Calculated properties

formula  space group  functional  result
Zr2Rh2Ga  Immm  r2SCAN meta-GGA  Zr 4d orbital occupancy per atom 2.9; normalized first moment of the occupied Zr 4d projected density of states about E_F -2.42 eV; Rh 4d orbital occupancy per atom 8.3; normalized first moment of the occupied Rh 4d projected density of states about E_F -3.06 eV; Ga 4s orbital occupancy per atom 1.2; normalized first moment of the occupied Ga 4s projected density of states about E_F -7.19 eV
Sr12Zn6Al intermetallic  Im-3  r2SCAN meta-GGA  elastic modulus c11 29.6 GPa; elastic modulus c12 13.6 GPa; elastic modulus c44 10.9 GPa